DFT results

Within DFT (r2SCAN), Sr2MnGaO5 (space group Ima2) is found to have a magnon velocity (minimum) of 9.7 km s⁻¹.